Computed values

- monoclinic ZrO2 [P21/c]: PBE unit-cell volume 144.4 Å³, number of atoms in the cell 12, volume per atom 12.03 Å³